r²SCAN run on Ag4AuO4 [I4/m, tetragonal] finished: energy above the convex hull = 53 meV/atom, cohesive energy = 3.05 eV atom⁻¹, DOS at the Fermi level = 0.44 per eV per atom, γ_band = 9.36 mJ/(mol K²), mass per unit volume = 9.36 g/cm3, heat of formation with spin-orbit effects included = -0.142 eV atom⁻¹
r2SCAN+rVV10 run on Cs5GaAs2 [R-3m, rhombohedral] finished: energy above the convex hull = 139 meV/atom, cohesive energy = 2.02 eV atom⁻¹, DOS at the Fermi level = 0.36 per eV per atom, γ_band = 6.72 mJ/(mol K²), mass per unit volume = 2.73 g/cm3
r2SCAN+rVV10 run on Ca5Al2Sb6 [Pbam] finished: isochoric molar heat capacity at 50 K = 118 J/(mol K), isochoric molar heat capacity at 100 K = 225 J/(mol K), isochoric molar heat capacity at 200 K = 291 J/(mol K), isochoric molar heat capacity at 298 K = 308 J/(mol K), isochoric molar heat capacity at 600 K = 320 J/(mol K), isochoric molar heat capacity at 1000 K = 322 J/(mol K)
PET-MAD, by thermodynamic integration run on ScHf2N3 [P-3m1, trigonal] finished: melting temperature Tm calculated with a foundation potential = 3357 K, heat of fusion by a universal potential = 371.4 kJ/mol, solid-to-liquid volume change predicted by a foundation-model potential = 25.4 %
r²SCAN run on ScHfSb [P4/nmm] finished: energy above the convex hull = 18 meV/atom, cohesive energy = 5.07 eV atom⁻¹, DOS at the Fermi level = 0.82 per eV per atom, γ_band = 5.82 mJ/(mol K²), mass per unit volume = 8.37 g/cm3, heat of formation with spin-orbit effects included = -0.754 eV atom⁻¹
r2SCAN+rVV10 run on Ca4La2Sb3O2 [I4/mmm, tetragonal] finished: energy above the convex hull = 18 meV/atom, cohesive energy = 4.90 eV atom⁻¹, DOS at the Fermi level = 0.27 per eV per atom, γ_band = 7.0 mJ/(mol K²), mass per unit volume = 4.88 g/cm3, heat of formation with spin-orbit effects included = -2.045 eV atom⁻¹
r²SCAN run on Ni2ZnB [C2/m, monoclinic] finished: energy above the convex hull = 1 meV/atom, cohesive energy = 4.53 eV atom⁻¹, DOS at the Fermi level = 0.34 per eV per atom, γ_band = 3.20 mJ/(mol K²), mass per unit volume = 8.15 g/cm3
r2SCAN, quasi-harmonic to first order, at constant pressure, with the electrons' part, if any run on ZrAl4C4 [P-3m1, trigonal] finished: heat capacity at constant pressure at 300 K (r2SCAN) = 156.6 J/(mol K)